Simulation summary

| compound | space group | case | functional | remark | result |
|---|---|---|---|---|---|
| Ag3Zn2 | C2/c | - | r²SCAN | - | energy above the ground-state hull 17 meV/atom; crystal binding energy relative to isolated atoms 2.34 eV atom⁻¹; electronic density of states at the Fermi level N(E_F) 0.26 per eV per atom; Sommerfeld parameter γ from the bare DOS at E_F 3.05 mJ/(mol K²); theoretical density 9.48 g cm⁻³ |
| CsEuS2 | P63/mmc | - | r²SCAN+rVV10 | - | energy above the ground-state hull 28 meV/atom; crystal binding energy relative to isolated atoms 4.19 eV atom⁻¹; electronic density of states at the Fermi level N(E_F) 0.66 per eV per atom; Sommerfeld parameter γ from the bare DOS at E_F 6.24 mJ/(mol K²); theoretical density 4.79 g cm⁻³ |
| Pd6AgAu | C2/m | - | r²SCAN | - | energy above the ground-state hull 11 meV/atom; crystal binding energy relative to isolated atoms 3.90 eV atom⁻¹; electronic density of states at the Fermi level N(E_F) 1.07 per eV per atom; Sommerfeld parameter γ from the bare DOS at E_F 20.16 mJ/(mol K²); theoretical density 12.62 g cm⁻³; heat of formation with spin-orbit effects included -0.046 eV atom⁻¹ |
| CaMn2Al9 | P6/mmm | - | r²SCAN | - | energy above the ground-state hull 88 meV/atom; crystal binding energy relative to isolated atoms 3.56 eV atom⁻¹; electronic density of states at the Fermi level N(E_F) 0.20 per eV per atom; Sommerfeld parameter γ from the bare DOS at E_F 5.5 mJ/(mol K²); theoretical density 3.29 g cm⁻³ |
| CoPt2Pd2 | I4/mmm | P = 10 GPa | PBEsol+DMFT | - | electronic heat capacity coefficient 42.425 mJ/(mol K²) |
| Sr3Ca7Au4 | C2/m | - | r²SCAN | - | energy above the ground-state hull 65 meV/atom; crystal binding energy relative to isolated atoms 2.89 eV atom⁻¹; electronic density of states at the Fermi level N(E_F) 0.80 per eV per atom; Sommerfeld parameter γ from the bare DOS at E_F 26.3 mJ/(mol K²); theoretical density 4.79 g cm⁻³; heat of formation with spin-orbit effects included -0.503 eV atom⁻¹ |
| Zr4AgAuC2 | Amm2 | - | r²SCAN | - | energy above the ground-state hull 17 meV/atom; crystal binding energy relative to isolated atoms 6.25 eV atom⁻¹; electronic density of states at the Fermi level N(E_F) 0.62 per eV per atom; Sommerfeld parameter γ from the bare DOS at E_F 11.60 mJ/(mol K²); theoretical density 8.61 g cm⁻³; heat of formation with spin-orbit effects included -0.723 eV atom⁻¹ |
| Sc5Si2S2 | Cmce | - | r²SCAN | - | energy above the ground-state hull 78 meV/atom; crystal binding energy relative to isolated atoms 5.26 eV atom⁻¹; electronic density of states at the Fermi level N(E_F) 0.66 per eV per atom; Sommerfeld parameter γ from the bare DOS at E_F 13.86 mJ/(mol K²); theoretical density 3.51 g cm⁻³ |
| Fr2CrI4 | I4/mmm | - | r²SCAN+U+rVV10 | - | energy above the ground-state hull 21 meV/atom; electronic density of states at the Fermi level N(E_F) 0.11 per eV per atom; Sommerfeld parameter γ from the bare DOS at E_F 1.82 mJ/(mol K²); theoretical density 5.30 g cm⁻³; heat of formation with spin-orbit effects included -1.223 eV atom⁻¹ |
| Ge2SiO6 | C2/c | - | r²SCAN | - | S_vib at 50 K 17.1 J/(mol K); S_vib at 100 K 47.7 J/(mol K); S_vib at 200 K 108.9 J/(mol K); S_vib at 298 K 161.1 J/(mol K); S_vib at 600 K 282.6 J/(mol K); S_vib at 1000 K 387.9 J/(mol K) |
| CsGdZnSe3 | Cmcm | - | r²SCAN+rVV10 | - | S_vib at 50 K 44.4 J/(mol K); S_vib at 100 K 109.2 J/(mol K); S_vib at 200 K 198.6 J/(mol K); S_vib at 298 K 255.6 J/(mol K); S_vib at 600 K 358.2 J/(mol K); S_vib at 1000 K 434.4 J/(mol K) |
| Ba2Ca2As2O | I4/mmm | - | r²SCAN+rVV10 | - | molar heat capacity at constant volume at 50 K 62.3 J/(mol K); molar heat capacity at constant volume at 100 K 116.2 J/(mol K); molar heat capacity at constant volume at 200 K 153.3 J/(mol K); molar heat capacity at constant volume at 298 K 163.8 J/(mol K); molar heat capacity at constant volume at 600 K 171.5 J/(mol K); molar heat capacity at constant volume at 1000 K 173.6 J/(mol K) |
| TiV2W5 | I4/mmm | - | r²SCAN | - | energy above the ground-state hull 55 meV/atom; crystal binding energy relative to isolated atoms 6.76 eV atom⁻¹; electronic density of states at the Fermi level N(E_F) 0.88 per eV per atom; Sommerfeld parameter γ from the bare DOS at E_F 16.72 mJ/(mol K²); theoretical density 14.66 g cm⁻³; heat of formation with spin-orbit effects included -0.021 eV atom⁻¹ |
| LaAuZn | P-6m2 | - | r²SCAN | - | energy above the ground-state hull 9 meV/atom; crystal binding energy relative to isolated atoms 3.66 eV atom⁻¹; electronic density of states at the Fermi level N(E_F) 0.80 per eV per atom; Sommerfeld parameter γ from the bare DOS at E_F 5.61 mJ/(mol K²); theoretical density 9.51 g cm⁻³; heat of formation with spin-orbit effects included -0.740 eV atom⁻¹ |
| amorphous Sb18Se53S29 | - | - | r²SCAN+rVV10 | a learned potential made the glass | vibrational entropy at 300 K 4.98 k_B per atom; zero-point energy (ZPE) 28.0 meV/atom |
| Ca2MgRu2 | Immm | - | PBEsol+DMFT | - | electronic heat capacity coefficient 4.600 mJ/(mol K²) |
| BeCd2STe2 | I-4m2 | - | GGA-PBEsol | - | frequency of the lowest Γ-point optical mode (negative values denote imaginary frequencies) 45.47 cm⁻¹; mean coefficient of linear thermal expansion at T = 300 K 6.240 10⁻⁶/K; Gruneisen gamma at 300 K 0.697; isobaric heat capacity C_p at T = 300 K 138.18 J/(mol K); entropy at 298.15 K 221.46 J/(mol K) |
| Ca3Pd2Au2Ge4 | Immm | - | r²SCAN | - | energy above the ground-state hull 31 meV/atom; crystal binding energy relative to isolated atoms 4.08 eV atom⁻¹; electronic density of states at the Fermi level N(E_F) 0.48 per eV per atom; Sommerfeld parameter γ from the bare DOS at E_F 12.3 mJ/(mol K²); theoretical density 7.31 g cm⁻³; heat of formation with spin-orbit effects included -0.740 eV atom⁻¹ |
| MnSnSb2O8 | Cmmm | - | r²SCAN | - | energy above the ground-state hull 28 meV/atom; crystal binding energy relative to isolated atoms 4.57 eV atom⁻¹; electronic density of states at the Fermi level N(E_F) 0.13 per eV per atom; Sommerfeld parameter γ from the bare DOS at E_F 3.7 mJ/(mol K²); theoretical density 6.35 g cm⁻³; heat of formation with spin-orbit effects included -1.699 eV atom⁻¹ |
| Ca3ScRh8 | R3m | - | r²SCAN | - | energy above the ground-state hull 22 meV/atom; crystal binding energy relative to isolated atoms 4.99 eV atom⁻¹; electronic density of states at the Fermi level N(E_F) 0.92 per eV per atom; Sommerfeld parameter γ from the bare DOS at E_F 26.0 mJ/(mol K²); theoretical density 7.95 g cm⁻³ |
| PbSi3O8 | P2/m | - | r²SCAN | - | frequency of the lowest Γ-point optical mode (negative values denote imaginary frequencies) 137.3 cm⁻¹; mean coefficient of linear thermal expansion at T = 300 K 4.648 10⁻⁶/K; Gruneisen gamma at 300 K 1.190; isobaric heat capacity C_p at T = 300 K 192.2 J/(mol K); entropy at 298.15 K 153.7 J/(mol K) |
| Pd13In3 | Amm2 | - | r²SCAN | - | energy above the ground-state hull 35 meV/atom; crystal binding energy relative to isolated atoms 4.13 eV atom⁻¹; electronic density of states at the Fermi level N(E_F) 0.55 per eV per atom; Sommerfeld parameter γ from the bare DOS at E_F 20.5 mJ/(mol K²); theoretical density 11.39 g cm⁻³ |
| Ni4Sn5Ge3 | P-43m | +1.6% uniaxial strain along [001] | PBEsol+DMFT | - | electronic heat capacity coefficient 9.18 mJ/(mol K²) |
| Ba3Mn2HfO9 | P63/mmc | - | r²SCAN+U | - | molar heat capacity at constant volume at 50 K 54 J/(mol K); molar heat capacity at constant volume at 100 K 134 J/(mol K); molar heat capacity at constant volume at 200 K 243 J/(mol K); molar heat capacity at constant volume at 298 K 297 J/(mol K); molar heat capacity at constant volume at 600 K 351 J/(mol K); molar heat capacity at constant volume at 1000 K 366 J/(mol K) |